Crystal & Symmetry & Case & Method & Remark & Result \\
\hline
BaNb0.25Ti0.75O3 & Pm-3m & random alloy & r2SCAN & - & mean abs. μ_spin in Ti spheres 0.05 Bohr magnetons \\
Fe3Mo2F15 & C2/m, no. 12 & - & r²SCAN+U & the magnetic order is undecided & maximum local magnetic moment 4.09 Bohr magnetons; μ_0M_s 0.00 T; min(E_non-FM) − EFM -72 meV per magnetic atom \\
AgIn2Sn & P-3m1, no. 164 & - & r2SCAN & - & ε2^inter(3 eV) 5.8; ε2^inter(5 eV) 2.8 \\
antiperovskite lithium oxychloride(310) surface & - & - & r2SCAN & - & surface energy σ 0.67 J m⁻² \\